Computed values

We ran r2SCAN+rVV10 on Tl3TcF7 (thallium technetium fluoride) (Cm) and found that its magnitude of the Tc spin magnetic moment with spin-orbit coupling is 1.70 μ_B.

When the face-centered cubic Au(111)/cubic ErNiSb(110) interface is calculated with r2SCAN+rVV10, the shortest distance across the interface is 2.62 Å and the interfacial dipole shift is 1.49 eV.

We ran r2SCAN+SOC on free carriers (electrons) in ordered Hf0.5Ti0.5S2 (P2/m) (remark: The undoped crystal's own electrons and holes change the coefficient by 10 μV/K or more up to 10¹⁹ per cm³ at 600 K and up to 10²⁰ at 900 K, and the second set's often at heavier doping and lower temperature too. Those values, of which some even have their sign reversed, hang on the gap, and on giving electrons and holes the same relaxation time. r2SCAN usually makes a gap too narrow. HSE06 gives these bands a gap of 1.08 eV) and found that its thermoelectric power (TEP) at 600 K with doping of 1e+18 per cubic centimetre is -190 μV K⁻¹, its thermoelectric power (TEP) at 600 K with doping of 1e+19 per cubic centimetre is -477 μV K⁻¹, its thermoelectric power (TEP) at 600 K with doping of 1e+20 per cubic centimetre is -304 μV K⁻¹ and its thermoelectric power (TEP) at 600 K with doping of 1e+21 per cubic centimetre is -144 μV K⁻¹.

When Ni_Cd in orthorhombic CdP2 (substitution level 1/8) is calculated with PET-OMat-S+D3(BJ) (machine-learned potential), the substitution energy E_sub is 0.0 eV.